First-principles data

Formula; Symmetry; Method; Result
Y2MnIr2; Immm; r2SCAN; "conventional cell volume 202.9 Å³; number of atoms in the cell 10; volume per atom 20.29 Å³"
MgHgS2; I-42d; PET-MAD-S 1.6 (machine-learned potential); "conventional cell volume 389.2 Å³; number of formula units Z 4"
CuHg2GaTeS3; P1; r2SCAN; conventional cell volume (Z = 1) 192.7 Å³
Hg2V2O7; C2/m; r2SCAN; "conventional cell volume 325.3 Å³; number of formula units Z 2; volume per atom 14.79 Å³"
TmTi3Bi4; Fmmm; PBEsol; conventional cell volume (64 atoms) 1444 Å³
LuOs2Al10; Cmcm; r2SCAN; conventional cell volume (Z = 4) 831.5 Å³
Ca5Pt2As; I4/mcm; r2SCAN; "conventional cell volume 828.2 Å³; number of formula units Z 4"
Cu2SnSiP4; Ama2; PBEsol; "conventional cell volume 609.0 Å³; number of formula units Z 4; volume per atom 19.03 Å³"
TaNbSe; P4/nmm; r2SCAN+rVV10; "conventional cell volume 112.9 Å³; number of atoms in the cell 6"
BaYBi; I4/mmm; PET-OMAD-S (machine-learned potential); conventional cell volume (12 atoms) 435.1 Å³
YTi2Ge4; Immm; HSE06; "conventional cell volume 257.3 Å³; number of formula units Z 2; volume per atom 18.38 Å³"
Ta4W3; P6/mmm; r2SCAN; "conventional cell volume 123.7 Å³; number of formula units Z 1; volume per atom 17.67 Å³"
Mn5Ga; Cmmm; r2SCAN; "conventional cell volume 175.7 Å³; number of atoms in the cell 12; volume per atom 14.64 Å³"
GaTiTaO6; P-42_1m; r2SCANh; "conventional cell volume 192.4 Å³; number of atoms in the cell 18"
BaSb2As; C2/m; r2SCAN+rVV10; "conventional cell volume 522.1 Å³; number of atoms in the cell 16"
TaVAl; Imma; LAK; "conventional cell volume 190.7 Å³; number of formula units Z 4"